Computed values

When a (111)-oriented orthorhombic LiTeBr4 surface [Cccm, #66] is calculated with the study of adsorption in HSE06+D4 (starting from r2SCAN+rVV10's structures), the CO adsorption energy (HSE06+D4) is -0.30 eV.
When a (101)-oriented orthorhombic Y2Ir3Si5 surface [Ibam, #72] is calculated with the study of adsorption in HSE06+D4 (starting from r2SCAN's structures), the CO adsorption energy (HSE06+D4) is -1.951 eV.